Simulation summary

Q: What does HSE06+SOC give for Ba2Ca2As2O (I4/mmm)?
A: The S (undoped, τ ∝ 1/DOS, 600 K) is -263 μV/K and the S (undoped, τ ∝ 1/DOS, 900 K) is -238 μV/K.

Task: estimate the r²SCAN+SOC result for electrons as charge carriers in SrAs (P-62m) (remark: The undoped crystal's own electrons and holes change the coefficient by 10 μV/K or more up to 10¹⁹ per cm³ at 600 K and up to 10¹⁹ at 900 K, and the second set's often at heavier doping and lower temperature too. Those values hang on the gap, and on giving electrons and holes the same relaxation time. r2SCAN usually makes a gap too narrow. HSE06 gives these bands a gap of 0.55 eV).
Answer: (S²σ/τ)_max at T = 300 K 11 ×10¹⁰ W/(m K² s), (S²σ/τ)_max at T = 600 K 37 ×10¹⁰ W/(m K² s) and (S²σ/τ)_max at T = 900 K 70 ×10¹⁰ W/(m K² s)

Task: estimate the vdW-DF2 result for CoCN2 (P63/mmc).
Answer: DOS near EF (about ±0.2 eV) 0.441 states/eV per atom

Task: estimate the r²SCAN+U result for BaGd2NiO5 (Immm).
Answer: 44 component of the elastic stiffness tensor in Voigt notation 54.9 GPa, 55 component of the elastic stiffness tensor in Voigt notation 93.5 GPa and 66 component of the elastic stiffness tensor in Voigt notation 43.2 GPa

Q: What does r2SCAN give for LuSn2(021) surface (Cmcm) (Sn-terminated, with Sn and Lu beneath)?
A: The specific surface energy is 0.9 J/m².

Q: What does r²SCAN+rVV10 give for NaCl-type ThGe (100)/cubic GaAs (110)?
A: The shortest distance across the interface is 2.56 Å and the interface dipole is -0.44 eV.

Q: What does HSE06 give for Sr5N2Se2 (C2/m) (+3% biaxial strain in the (001) plane, other dimensions held)?
A: The calculated bandgap energy is 1.5 eV.

Q: What does r2SCAN give for AgIn (C2/m)?
A: The number of 4d electrons per silver atom in filled states is 9.8, the mean energy of the filled silver 4d states measured from the Fermi level is -5.17 eV, the number of 5s electrons per indium atom in filled states is 1.3, the mean energy of the filled indium 5s states measured from the Fermi level is -5.50 eV, the number of 5p electrons per indium atom in filled states is 2.2 and the mean energy of the filled indium 5p states measured from the Fermi level is -3.47 eV.

Task: estimate the r2SCAN result for La2PtSn3 (Pmm2).
Answer: ρλ along the worst axis 43.8 ×10⁻¹⁶ Ω m²

Q: What does PBEsol give for a neutral Cu vacancy in AgCu2Al2 (P4/mbm) (40-atom cell)?
A: The DOS near EF (about ±0.4 eV) is 0.267 states/eV per atom.

Q: What does r²SCAN+rVV10 give for a-ZrO2–TiO2–HfO2 (55 mol% ZrO2, 25 mol% TiO2, 20 mol% HfO2) (remark: a learned potential made the glass)?
A: The mass density ρm is 5.96 g/cm³.

Task: estimate the r2SCAN result for InAl4As2Sb3 (Cm) (+2% uniaxial strain parallel to [010]).
Answer: strain energy Es 2.941 meV atom⁻¹ and applied uniaxial stress (σ > 0 for tension) 1.691 GPa

Q: What does r²SCAN+SOC give for Y8PtGe3Te4 (R-3m)?
A: The DOS near EF (about ±0.4 eV) is 0.374 states/eV per atom.

Task: estimate the r²SCAN+SOC result for NbTe4 (P4/mcc) (remark: The undoped crystal's own electrons and holes change the coefficient by 10 μV/K or more up to 10²¹ per cm³ at 300 K, up to 10²¹ at 600 K and up to 10²¹ at 900 K, and the second set's often at heavier doping and lower temperature too. Those values, of which some even have their sign reversed, hang on the overlap, and on giving electrons and holes the same relaxation time. r2SCAN can close a real gap. HSE06 gives these bands no gap).
Answer: 300 K conductivity-to-relaxation-time ratio (undoped) 100 ×10¹⁸ per Ω m s, 600 K conductivity-to-relaxation-time ratio (undoped) 100 ×10¹⁸ per Ω m s and 900 K conductivity-to-relaxation-time ratio (undoped) 100 ×10¹⁸ per Ω m s

Task: estimate the HSE06 result for BaSrCd2Sb2Br2 (P2/m).
Answer: calculated bandgap energy 0.9 eV

Q: What does HSE06 give for PdNiSn (P4/nmm)?
A: The calculated bandgap energy is 0.0 eV.

Q: What does r2SCAN give for ScInS2 (R3m)?
A: The 11 component of the elastic stiffness tensor in Voigt notation is 90.4 GPa, the 12 component of the elastic stiffness tensor in Voigt notation is 26.3 GPa, the 13 component of the elastic stiffness tensor in Voigt notation is 18.9 GPa, the 33 component of the elastic stiffness tensor in Voigt notation is 90.4 GPa, the 44 component of the elastic stiffness tensor in Voigt notation is 16.3 GPa and the 14 component of the elastic stiffness tensor in Voigt notation is -1.4 GPa.

Q: What does r2SCAN give for W2Ga2Al7 (C2/m)?
A: The number of 5d electrons per tungsten atom in filled states is 5.5, the mean energy of the filled tungsten 5d states measured from the Fermi level is -2.64 eV, the number of 4s electrons per gallium atom in filled states is 1.0, the mean energy of the filled gallium 4s states measured from the Fermi level is -7.36 eV, the number of 4p electrons per gallium atom in filled states is 2.3 and the mean energy of the filled gallium 4p states measured from the Fermi level is -4.28 eV.

Task: estimate the r²SCAN+rVV10 shifted to the HSE06 gap result for C10H14Cl2N2O2Pd (P-1).
Answer: refractive index for 589 nm light polarised at an angle of 35° to the b-axis 1.70, index of refraction at 589 nm along a principal axis tilted 46° from a 1.79 and refractive index n for 589 nm light polarised at 38° to the c axis 1.85

Q: What does r²SCAN+rVV10 give for Ba4In5Bi6 (Cmc21)?
A: The Bader volume averaged over Ba sites is 30.8 Å³, the Bader volume averaged over In sites is 31.2 Å³ and the Bader volume averaged over Bi sites is 44.7 Å³.

Task: estimate the r²SCAN+rVV10 result for I4/mmm In(101) on Pnma NiSi(111).
Answer: work of separation 2.32 J/m², shortest distance across the interface 2.61 Å and Φ(In) − Φ(NiSi) -0.515 eV

Q: What does HSE06+SOC give for electrons in Zr3TiO8 (I-42m)?
A: The Seebeck coefficient α for a doping density of 1e+18/cm³ at 600 K is -788 μV/K, the Seebeck coefficient α for a doping density of 1e+19/cm³ at 600 K is -589 μV/K, the Seebeck coefficient α for a doping density of 1e+20/cm³ at 600 K is -391 μV/K and the Seebeck coefficient α for a doping density of 1e+21/cm³ at 600 K is -196 μV/K.

Task: estimate the r2SCAN result for MgAl10O16 (R3m) (evaluated at temperature T = 300 K).
Answer: 50% thermal conductivity accumulation frequency at 100 nm grain size 150 cm⁻¹ and 90% thermal conductivity accumulation frequency at 100 nm grain size 284 cm⁻¹

Q: What does r²SCAN+rVV10 give for SiMnSe4 (C2/m) (lattice parameters set to TiMnSe4 values)?
A: The B0 is 34 GPa.

Q: What does r²SCAN+rVV10 give for a Mo (110)/layered boron nitride-type BN (0001) stack?
A: The separation between the metal and substrate slabs is 2.01 Å.

Task: estimate the HSE06 result for KNa2P (Pmmn).
Answer: atomic volume 28 Å³/atom

Q: What does GFN1-xTB (tight binding) give for SiC (P3m1) (+1.5% biaxial strain in the (11-20) plane)?
A: The calculated bandgap energy is 2.1 eV.
Experiment gives unstrained SiC (hexagonal, P63mc) a band gap of 2.86 eV (single crystal).

Task: estimate the derived from HSE06, and from the study of a defect (r²SCAN, against HSE06's band edges, with one trapped carrier's self-interaction removed) result for Na on Sr's site in BaSr2O3 (P-3m1).
Answer: energy separation between the dopant's acceptor level and the closer band edge 0.82 eV

Task: estimate the r²SCAN+SOC result for Ru2As3P (Pm) (remark: The undoped crystal's own electrons and holes change the coefficient by 10 μV/K or more up to 10¹⁸ per cm³ at 600 K and up to 10²⁰ at 900 K, and the second set's often at heavier doping and lower temperature too. Those values hang on the gap, and on giving electrons and holes the same relaxation time. r2SCAN usually makes a gap too narrow. HSE06 gives these bands a gap of 0.84 eV).
Answer: S (undoped, τ ∝ 1/DOS, 300 K) 651 μV/K, S (undoped, τ ∝ 1/DOS, 600 K) 228 μV/K and S (undoped, τ ∝ 1/DOS, 900 K) 45 μV/K

Task: estimate the r²SCAN+rVV10 with HSE06 band edges result for monolayer W0.75Mo0.25Te2 stacked on monolayer PbI2.
Answer: electron barrier from PbI2 into W0.75Mo0.25Te2 0.643 eV

Task: estimate the r²SCAN+rVV10 result for tetragonal BaHfN2 (001)/α-GaGeTe (0001).
Answer: work of separation 0.38 J/m², shortest distance across the interface 3.62 Å and interface dipole -1.82 eV

Task: estimate the r2SCAN result for CuGe3 (Cmcm).
Answer: crystallographic density Dx 6.15 g/cm³, energy relative to competing phases 321 meV atom⁻¹, cohesive energy per atom 3.56 eV atom⁻¹ and D(EF) 0.20 per eV per atom